BaCa2Pb [Cmcm]; r²SCAN; cell volume (16 atoms) 650.6 Å³
GdCo2Ge2 [I4/mmm]; LDA+U (remark: not the ground state); volume of the conventional unit cell 151.7 Å³; number of atoms in the cell 10
K3Ti2V2F13 [I4/mmm]; r2SCAN+U; unit cell volume (Z = 2) 534.8 Å³
Ni3C [P6322]; DFT-LDA; unit-cell volume 73.44 Å³; number of atoms in the cell 8; volume per atom 9.181 Å³